DFT results

compound & symmetry & system & functional & remark & result & expt. \\
\hline
hexagonal YInO$_3$ & P6$_3$cm, No. 185 & electrons & r2SCAN + spin-orbit coupling & - & Seebeck coefficient at 600 K (doping 1e+18 per cm³) -468 μV/K; Seebeck coefficient at 600 K (doping 1e+19 per cm³) -274 μV/K; Seebeck coefficient at 600 K (doping 1e+20 per cm³) -110 μV/K & - \\
LaCu$_2$Si$_2$ & I4/mmm, No. 139 & - & r2SCAN & - & nearest neighbours (Cu–Si) 2.42 Å; nearest neighbours (La–Si) 3.18 Å & - \\
Al$_6$MoO$_{12}$ & R$\bar{3}$, No. 148 & - & r2SCAN & doubtful & hole mass (harmonic mean over directions) 1.018 m_e & - \\
LaNb$_7$O$_{19}$ & P321, No. 150 & - & r2SCAN & - & powder d 0.74 pm/V; largest d with pump and harmonic polarised alike 1.08 pm/V; Miller ratio 0.007 pm/V & - \\
TaNiB & P2$_1$/m, No. 11 & - & r2SCAN & - & nearest neighbours (Ni–B) 2.14 Å; nearest neighbours (Ta–B) 2.40 Å & - \\
Ba$_4$MnSb$_3$O$_{12}$ & Im$\bar{3}$m, No. 229 & - & r2SCAN+U & - & states at Fermi level with spin-orbit coupling 0.07 per eV per atom & - \\
PuB$_4$O$_8$ & C2/c, No. 15 & - & r2SCAN & - & electron mass (along c) 18 m_e; electron mass (along b) 23 m_e & - \\
Rb2BeO2 & C2/m & - & r2SCAN & - & formation energy -1.9 eV/atom & - \\
LaRh3B & Pm-3m & - & r2SCAN & - & log moment slope with log volume 4.34; hydrostatic bulk modulus 176 GPa & - \\
FrHI4 & P-1 & - & r2SCAN+rVV10 & - & field gradient Vzz (Fr) -4.49 ×10²¹ V/m²; field gradient's asymmetry (Fr) 0.44; field gradient Vzz (H) 1.01 ×10²¹ V/m²; field gradient's asymmetry (H) 0.03; quadrupole coupling size (H) 0.070 MHz; highest NQR line (H) 0.053 MHz & - \\
CoRuGaAl & F$\bar{4}$3m, No. 216 & - & r2SCAN & - & states at the Fermi level per eV per atom of its element (Co 3d) 0.38; states at the Fermi level per eV per atom of its element (Ru 4d) 0.36; states at the Fermi level per eV per atom of its element (Ga 4s) 0.008; states at the Fermi level per eV per atom of its element (Ga 4p) 0.12; states at the Fermi level per eV per atom of its element (Al 3p) 0.11 & - \\
TaRu2Be & Fm-3m & - & r2SCAN & - & unscreened plasma energy of free electrons 5.17 eV; lowest plasmon 15.92 eV; sunlight absorbed by an opaque piece 46 %; daylight through a 10 nm film 20 %; mean interband ε2 from 800 to 2500 nm 16 & - \\
HfMoO$_4$ & C2/m, No. 12 & - & r2SCAN+U & - & magnetic moment 0.0 μB/atom & - \\
CaGeF$_6$ & R$\bar{3}$, No. 148 & - & Boltzmann equation in r2SCAN & - & share of the lattice thermal conductivity that is tunnelling between modes at 300 K by the Boltzmann equation in r2SCAN 21.63 %; ratio of the best direction's lattice thermal conductivity to the worst's at 300 K by the Boltzmann equation in r2SCAN 1.28; lattice thermal conductivity in its worst direction at 300 K by the Boltzmann equation in r2SCAN 1.58 W/(m K); mean width of the phonons, as a share of their frequency, at 300 K by the Boltzmann equation in r2SCAN 6.22 %; mean lattice thermal conductivity in r2SCAN at 300 K 1.72 W/(m K) & - \\
RhI3 & C2/m & - & r2SCAN+rVV10 & - & energy above hull 0.0 meV/atom; cohesive energy 2.90 eV/atom; density 6.17 g/cm³; formation energy with spin-orbit coupling -0.342 eV/atom & density = 6.4 g/cm³ (monoclinic, 298 K), formation enthalpy = -40 kcal/mol (298 K) \\
Sr$_2$PdCu$_2$ & C2/m, No. 12 & - & r2SCAN & - & colour CIELAB (L*) 75; colour CIELAB (a*) 2; colour CIELAB (b*) 3; colour CIELAB (C*) 4 & - \\